According to r2SCAN+rVV10, Bi2Se2S (space group Immm) has an E_above_hull of 77 meV/atom, an E_coh of 3.08 eV per atom, a density of 6.95 g/cm^3 and a spin-orbit-corrected formation energy per atom of -0.255 eV per atom.
According to hybrid DFT (HSE06), orthorhombic Ta2VCo (space group Immm) has a magnetic moment of 0.91 μB per atom.
According to DFT (r2SCAN), cubic ordered ZnSe0.25S0.75 (space group P-43m) (remark: signs depend on the cell's orientation) has an electro-optic coefficient r41 of 1.93 pm/V.
According to DFT (r2SCAN), hexagonal PdAuO2 (space group P6_3/mmc) has an ε2 at 0.5 eV excluding the intraband (Drude) term of 18, an ε2 at 0.75 eV excluding the intraband (Drude) term of 26, an ε2 at 1 eV excluding the intraband (Drude) term of 20, an ε2 at 1.25 eV excluding the intraband (Drude) term of 12, an ε2 at 1.5 eV excluding the intraband (Drude) term of 7.9 and an ε2 at 2 eV excluding the intraband (Drude) term of 5.4.